{"compound": "Li2CrO3", "space_group": "C2/c", "method": "harmonic phonons (r²SCAN+U, with PBEsol+U's Born charges)", "vibrational entropy at 298 K by r2SCAN+U [J/(mol K)]": 87.0, "harmonic heat capacity at 298 K by r2SCAN+U [J/(mol K)]": 106.8, "lowest phonon among the waves that double the cell (negative if imaginary) by r2SCAN+U [cm⁻¹]": 90, "ratio of the lowest phonon gap's upper edge to its lower (1 if there is no gap) by r2SCAN+U": 1.09, "highest phonon at Γ without the LO shift by r2SCAN+U [cm⁻¹]": 808, "most imaginary phonon (negative, or 0 if there is none) by r2SCAN+U [cm⁻¹]": 0}
{"compound": "TiMn2Al", "space_group": "Fm-3m", "method": "PBEsol+DMFT", "electronic heat capacity coefficient γ [mJ/(mol K²)]": 45.60}
{"compound": "NbFeSi2", "space_group": "Pbam", "method": "r2SCAN", "energy above hull [meV/atom]": 31, "cohesive energy [eV/atom]": 5.59, "states at Fermi level [per eV per atom]": 0.50, "unenhanced Sommerfeld coefficient [mJ/(mol K²)]": 4.72, "density [g/cm³]": 6.49}
{"compound": "Co2PdPtMn8", "space_group": "C2/m", "system": "lattice parameters set to Co2PdPtNi8 values", "method": "PBEsol+DMFT", "electronic heat capacity coefficient γ [mJ/(mol K²)]": 112.06}
{"compound": "MgAl28O42", "space_group": "P3", "method": "r²SCAN, harmonic, at constant volume", "harmonic heat capacity at 298 K by r2SCAN [J/(mol K)]": 1129}
{"compound": "MgTi4Se8", "space_group": "C2/m", "method": "r2SCAN", "energy above hull [meV/atom]": 4, "cohesive energy [eV/atom]": 4.48, "states at Fermi level [per eV per atom]": 0.50, "unenhanced Sommerfeld coefficient [mJ/(mol K²)]": 15.3, "density [g/cm³]": 4.87}
{"compound": "ScZn3", "space_group": "Cmcm", "method": "r2SCAN", "energy above hull [meV/atom]": 28, "cohesive energy [eV/atom]": 2.44, "states at Fermi level [per eV per atom]": 0.41, "unenhanced Sommerfeld coefficient [mJ/(mol K²)]": 3.88, "density [g/cm³]": 6.20}
{"compound": "Mg3HfTi2Ag6", "space_group": "Cmmm", "system": "lattice parameters set to Mg3HfTi2Pd6 values", "method": "PBEsol+DMFT", "electronic heat capacity coefficient γ [mJ/(mol K²)]": 45.67}
{"compound": "ScTiSnN", "space_group": "P-3m1", "method": "PBEsol+DMFT", "electronic heat capacity coefficient γ [mJ/(mol K²)]": 5.072}
{"compound": "NiAl6", "space_group": "R-3", "system": "(0001)-oriented surface, 11.2 Å thick film", "method": "PBEsol+DMFT", "electronic heat capacity coefficient γ [mJ/(mol K²)]": 8.484}
{"compound": "WRu2Pt", "space_group": "P4/mmm", "method": "PBEsol+DMFT", "electronic heat capacity coefficient γ [mJ/(mol K²)]": 4.344}
{"compound": "LuPt2B", "space_group": "P6222", "method": "r2SCAN", "energy above hull [meV/atom]": 0.0, "cohesive energy [eV/atom]": 6.55, "states at Fermi level [per eV per atom]": 0.19, "unenhanced Sommerfeld coefficient [mJ/(mol K²)]": 1.76, "density [g/cm³]": 15.17, "formation energy with spin-orbit coupling [eV/atom]": -1.054}